Computed values

| crystal | space group | method | remark | result |
|---|---|---|---|---|
| FeLa4Sb2Se10 | Pbcm | r²SCAN+rVV10 | in its own antiferromagnetic order | magnetic moment per formula unit 0.00 μB |
| Re2SeTe3 | P3m1 | revPBE | another spin order may be lower | net moment m per formula unit 1.40 μ_B |
| CuGaAl | F-43m | DFT (r2SCAN) | - | total spin moment per formula unit 0.00 μB |
| PdCo5 | P-3m1 | N12 | - | net moment m per formula unit 8.28 μ_B |
| Be3CaO4 | Ama2 | DFT (r2SCAN) | - | magnetic moment per formula unit 0.00 μB |
| AuLi6 | Cmcm | DFT (r2SCAN) | - | net magnetic moment 0.00 μB per formula unit |
| Tl2AlB3O9 | C2/c | r²SCAN+rVV10 | - | magnetic moment 0.00 μB per formula unit |
| GaVMoF6 | R3m | r²SCAN+U | - | total spin moment 0.00 μB/formula unit |
| KIr3Ga2 | P6/mmm | DFT (r2SCAN) | - | net moment m per formula unit 0.5 μ_B |
| CoZnO2 | P-6m2 | vdW-DF-cx | another spin order may be lower | total magnetization 3.00 μB per formula unit |
| LaPdHg | P-62m | DFT (r2SCAN) | - | total spin moment 0.00 μB/formula unit |
| Ti4AgGaC2 | P-6m2 | DFT (r2SCAN) | the magnetic order is undecided | magnetic moment 0.59 μB/formula unit |
| AlPt12Mo3 | P4/mmm | optB88-vdW | another spin order may be lower | magnetic moment 4.30 μB/formula unit |
| Ru3ThB2 | P6/mmm | DFT (r2SCAN) | - | net moment per formula unit 0.00 μB |
| UPt | Cmcm | WC | doubtful: this method may have relaxed the cell to another structure than the given one; other calculations of this phase find no net moment | total magnetization 0.87 μB per formula unit |
| BiHf4Mg32N3 | P-3m1 | DFT (r2SCAN) | - | total spin moment 0.00 μB/formula unit |
| Ti3N2F2 | R-3m | DFT (r2SCAN) | the magnetic order is undecided | magnetic moment 1.21 μB/formula unit |
| LaGeSbO6 | P312 | hybrid DFT (HSE06) | - | magnetic moment per formula unit 0.00 μB |
| AlGa7O12 | P-1 | r²SCAN+rVV10 | - | magnetic moment 0.00 μB per formula unit |
| MnGe4S5 | I4 | DFT (r2SCAN) | not the ground state | magnetic moment per formula unit 5.0 μB |
| Fe3Ni3Se5S3 | Cm | DFT (r2SCAN) | - | magnetic moment per formula unit 0.15 μB |
| ZrOsP | Pnma | DFT (PBE) | - | total magnetic moment 0.00 μB/formula unit |
| Zn2CuBS4 | I-42m | DFT (r2SCAN) | - | magnetic moment per formula unit 0.00 μB |
| AuScGe | P6_3mc | DFT (PBE) | - | total magnetic moment per formula unit 0.00 μB |
| VBeK2F6 | Fm-3m | r²SCAN+U | the magnetic order is undecided | net moment 3.0 μB/formula unit |
| Fe3As | Pm-3m | rVV10+SOC | - | net moment per formula unit 5.92 μB |
| Mo5GeB2H | I4/mcm | DFT (r2SCAN) | - | magnetic moment per formula unit 0.00 μB |
| sodium arsenide (Na3As) | P6_3/mmc | r²SCAN+rVV10 | - | magnetic moment per formula unit 0.00 μB |
| CaYFeO4 | P4/nmm | r²SCAN+U | - | magnetic moment per formula unit 0.00 μB |
| CdZnTe2 | P-4m2 | r²SCAN+rVV10 | - | magnetic moment 0.00 μB per formula unit |
| La2FeAlO6 | R-3 | DFT (r2SCAN) | other calculations of this phase find no net moment | total magnetic moment 5.0 μB per formula unit |
| Ni9Pd2Li | P-3m1 | r²SCAN+rVV10 | another spin order may be lower | total magnetic moment 6.79 μB/formula unit |